Computed values

## FePS (space group P2$_{1}$/c), V$_{\mathrm{S}}$, under the most favorable growth conditions for the defect
r2SCAN with HSE06 band edges results
formation energy in the +1 charge state with the Fermi level at the valence band maximum: 2.44 eV
formation energy in the 0 charge state with the Fermi level at the valence band maximum: 3.40 eV
formation energy in the -1 charge state with the Fermi level at the valence band maximum: 4.39 eV
formation energy in the -2 charge state with the Fermi level at the valence band maximum: 5.67 eV